First-principles data

Mg2Ru5Sn3 (I4/m) was studied in r²SCAN, where its atomic volume equals 15.7 A^3/atom.

K3CuO2 (Ibam) was studied in r²SCAN+rVV10, where its atomic volume equals 19.3 A^3/atom.